First-principles data

## VN3S2Br2 in #2
r2SCAN+rVV10 results
single-crystal elastic constant C24: -4.4 GPa
single-crystal elastic constant C25: 4.1 GPa
single-crystal elastic constant C26: -4.5 GPa
single-crystal elastic constant C34: -4.1 GPa
single-crystal elastic constant C35: -2.2 GPa
single-crystal elastic constant C36: 2.4 GPa

## ordered Hf0.5Zr0.5S1.5Se0.5 in #8
r2SCAN+D3(BJ)-ATM results
remark: doubtful
electron effective mass m*: 0.65 m_e

## Zr3NbCN2 in #44
PBEsol+DMFT results
largest long-lived d-shell local moment in the paramagnetic state: 0.095 Bohr magnetons
largest instantaneous d-shell moment m_inst: 1.664 Bohr magnetons
mass enhancement factor: 1.026

## Co4NiAl3 in #65
SevenNet-0 (machine-learned potential) results
remark: doubtful: the cell and its end members may not have kept one structure
mixing enthalpy with respect to Cmmm Co5Al3 and Cmmm Ni5Al3: 23.06 meV atom⁻¹